Compound; Symmetry; System; Functional; Remark; Result
fluorite-type CaF₂; -; interstitial Ar diffusion, neutral; hybrid DFT (HSE06); -; barrier to long-range migration in three dimensions 1.01 eV
cubic Y₂O₃; No. 206; Y vacancy hopping, ion charge: 3, path: the easiest; r2SCAN on a learned potential's paths; -; Em 2.41 eV
3C-SiC; -; vacancy-mediated Se diffusion on the Si sublattice, +1 charge state, unpaired electrons: 1; hybrid DFT (HSE06); -; "barrier to long-range migration in three dimensions 6.56 eV; energy at the top of the highest solute-atom jump 6.26 eV"
corundum Al₂O₃; -; vacancy-mediated Hf diffusion on the Al sublattice, -2 charge state; DFT (r2SCAN); this method missed its lab check; energy barrier for diffusion within the (0 0 1) plane 2.53 eV
hexagonal La₂O₃; -; interstitial As diffusion, -1 charge state; hybrid DFT (HSE06); The lowest form's or the saddle's largest moves, in the smaller cell and then in HSE06, add up to over 0.8 Å, so HSE06's value is less sure; migration energy barrier Em parallel to the (0 0 1) plane 0.47 eV
zinc-blende CdTe; -; interstitial O diffusion, -2 charge state; hybrid DFT (HSE06); The lowest form's or the saddle's largest moves, in the smaller cell and then in HSE06, add up to over 0.8 Å, so HSE06's value is less sure; barrier to long-range migration in three dimensions 1.57 eV
rhombohedral YOF; -; interstitial S diffusion, -2 charge state; DFT (r2SCAN); In r2SCAN a form with the displaced host atom further from the guest, or the host further rearranged, lies up to 0.2 eV below the lowest compact form; "migration energy barrier Em parallel to the (0 0 1) plane 0.76 eV; upper limit on E_mig for 3D diffusion 2.50 eV"
zinc-blende InP; -; interstitial Ru diffusion, neutral, unpaired electrons: 2; RPA+ on r2SCAN's orbitals; -; E_mig for diffusion in three dimensions 0.51 eV
rutile SnO₂; -; interstitial vanadium diffusion, +3 charge state, unpaired electrons: 2; DFT (r2SCAN); -; "migration energy (Em) parallel to [0 0 1] 0.77 eV; upper limit on E_mig for 3D diffusion 1.79 eV"
BeO; P63mc; Zr migration by the interstitial mechanism, wurtzite, charge +4; DFT (r2SCAN); In r2SCAN a form with the displaced host atom further from the guest, or the host further rearranged, lies up to 0.1 eV below the lowest compact form; barrier to long-range migration in three dimensions 2.00 eV
Ca₆Zn₁₆N; No. 229; interstitial Zn diffusion, path: the easiest; r2SCAN on a learned potential's paths; -; Em 0.05 eV
zinc-blende ZnS; -; vacancy-mediated Se diffusion on the S sublattice, +2 charge state; DFT (r2SCAN); -; "barrier to long-range migration in three dimensions 1.83 eV; energy at the top of the highest solute-atom jump 1.49 eV"